Computed values

- ZrTaW14 (space group Cmmm, orthorhombic), neutral tungsten vacancy (V_{W}) (site 3 of 6), supercell of 32 atoms: r2SCAN+SOC density of states within about 0.4 eV of the Fermi level 0.465 states/eV per atom
- MgCdSc8Zr2 (space group I4/mmm, tetragonal), -0.8% (110) biaxial strain: SCAN+rVV10 density of states within about 0.4 eV of the Fermi level 1.321 states/eV per atom
- TiNiAl4 (space group P2/c, monoclinic): PBEsol density of states within about 0.4 eV of the Fermi level 0.617 states/eV per atom, energy relative to the F222 order -76.47 meV/atom
- TaSiC2 (space group Cm, monoclinic), germanium at the silicon position (Ge_{Si}) (site 1 of 2), 1/12 substitution: r2SCAN+SOC density of states within about 0.4 eV of the Fermi level 0.306 states/eV per atom
- Sc5Si2Bi (space group Fmmm), neutral Bi vacancy, 32-atom cell: HSE06 density of states within about 0.4 eV of the Fermi level 0.906 states/eV per atom
- Ru2IrNiAl4 (space group R-3m, rhombohedral), neutral iridium vacancy (V_{Ir}), supercell of 32 atoms: r²SCAN density of states within about 0.4 eV of the Fermi level 0.213 states/eV per atom
- MgMn2O3 (space group Immm): vdW-DF-cx (remark: not the ground state) density of states within about 0.4 eV of the Fermi level 0.277 states/eV per atom, spin polarisation near the Fermi level 23.20 %, largest spin moment on one atom 4.348 μB
- Sn4Ta4TeSe3 (space group I4mm, tetragonal): TASK density of states within about 0.4 eV of the Fermi level 0.353 states/eV per atom
- PtSSe (space group R-3m, rhombohedral), phosphorus at the selenium position (P_{Se}), 1/8 substitution: rVV10 density of states within about 0.4 eV of the Fermi level 0.224 states/eV per atom
- ZrMo2SnSe8 (space group P2/m, monoclinic), at 4 gigapascals: GFN1-xTB (tight binding) density of states within about 0.4 eV of the Fermi level 0.511 states/eV per atom
- In3GaN2As2 (space group Amm2, orthorhombic), silicon at the gallium position (Si_{Ga}), 1/4 substitution: PBEsol density of states within about 0.4 eV of the Fermi level 0.105 states/eV per atom
- CaYPd8B2 (space group P-31m, trigonal), neutral yttrium-on-palladium antisite (Y_{Pd}) (13-fold site), supercell of 36 atoms: r²SCAN density of states within about 0.4 eV of the Fermi level 0.344 states/eV per atom
- VAu2 (space group Cmcm, orthorhombic), +1.2% (010) biaxial strain: r²SCAN density of states within about 0.4 eV of the Fermi level 0.550 states/eV per atom
- Ti2ZnN MAX phase: MS-PBEl density of states within about 0.4 eV of the Fermi level 0.499 states/eV per atom
- Ba2Ir3O8 (space group C2/m, monoclinic), (001) in-plane biaxial strain of +2.4%, no out-of-plane cell relaxation: EV93 (remark: doubtful: the average over energy may be far from the value at the Fermi level itself, and can even change the other way) density of states within about 0.4 eV of the Fermi level 0.476 states/eV per atom
- LaCoGe2Si (space group Fmm2): r²SCAN density of states within about 0.4 eV of the Fermi level 0.353 states/eV per atom, shear modulus (Hill average) 65.42 GPa, Young's modulus (Hill average) 163.3 GPa, Poisson's ratio (Hill average) 0.248, longitudinal speed of sound in a polycrystal 5.333 km/s, transverse speed of sound in a polycrystal 3.088 km/s
- TiTaGe (space group P31m), neutral Ti vacancy, 27-atom cell: PBEsol density of states within about 0.4 eV of the Fermi level 0.502 states/eV per atom
- Sn3Ge3Si (space group Cm, monoclinic): LDA density of states within about 0.4 eV of the Fermi level 0.084 states/eV per atom
- Ca3Mg2Al (space group P4/mmm, tetragonal): LDA (VWN) density of states within about 0.4 eV of the Fermi level 0.721 states/eV per atom
- Nb2CN (space group Cmc21), neutral C-on-N antisite, 32-atom cell: LDA density of states within about 0.4 eV of the Fermi level 0.569 states/eV per atom
- BaSrNi2S6 (space group P-3m1, trigonal), (2+2) SL: v2-sregTM (remark: doubtful: the average over energy may be far from the value at the Fermi level itself, and can even change the other way) density of states within about 0.4 eV of the Fermi level 0.417 states/eV per atom
- beta-bismuth ferrite, at 4 gigapascals: PBEsol (remark: not the ground state) density of states within about 0.4 eV of the Fermi level 0.645 states/eV per atom, spin polarisation near the Fermi level -58.85 %, largest spin moment on one atom 2.580 μB [lab value: BiFeO3 (R3c) at ambient pressure: ordered moment 3.8 μB (for Fe, approximate)]
- Ag2HgGeS2Te2 (space group Fmm2): HSE06 density of states within about 0.4 eV of the Fermi level 0.028 states/eV per atom
- Hf2V3Pt (space group R-3m, rhombohedral): vdW-DF2 density of states within about 0.4 eV of the Fermi level 0.944 states/eV per atom
- La2MnIr3Si4 (space group C222, orthorhombic): HISS density of states within about 0.4 eV of the Fermi level 0.424 states/eV per atom, spin polarisation near the Fermi level 2.66 %, largest spin moment on one atom 4.024 μB
- IrRh2Ni5 (space group I4/mmm, tetragonal): PBEsol density of states within about 0.4 eV of the Fermi level 1.650 states/eV per atom, spin polarisation near the Fermi level -17.77 %, largest spin moment on one atom 0.750 μB
- V2MnIr3 (space group P4/mmm, tetragonal): AM05 density of states within about 0.4 eV of the Fermi level 1.247 states/eV per atom, spin polarisation near the Fermi level -21.31 %, largest spin moment on one atom 3.298 μB
- Ba3Pd2Zn4 (space group C2/m): r2SCAN+rVV10 density of states within about 0.4 eV of the Fermi level 0.615 states/eV per atom
- Ti2WP2 (space group P4/mbm, tetragonal): HSE06 density of states within about 0.4 eV of the Fermi level 0.415 states/eV per atom, shear modulus (Hill average) 119.2 GPa, Young's modulus (Hill average) 298.8 GPa, elastic constant C11 360.8 GPa, elastic constant C12 108.8 GPa, elastic constant C13 141.2 GPa
- Pt3ZnPbSb (space group Amm2, orthorhombic): r2SCAN+rVV10+SOC density of states within about 0.4 eV of the Fermi level 0.342 states/eV per atom
- Ag7Cu2 (space group C2/m, monoclinic), neutral copper-on-silver antisite (Cu_{Ag}) (site 2 of 4), supercell of 27 atoms: r2SCAN+SOC (remark: doubtful) density of states within about 0.4 eV of the Fermi level 0.251 states/eV per atom
- VNi14Ge (space group P4/mmm, tetragonal), neutral germanium-on-nickel antisite (Ge_{Ni}) (site 4 of 5), supercell of 32 atoms: PBEsol density of states within about 0.4 eV of the Fermi level 1.393 states/eV per atom, spin polarisation near the Fermi level -21.36 %, net spin moment of the cell 5.174 μB, largest spin moment on one atom 0.484 μB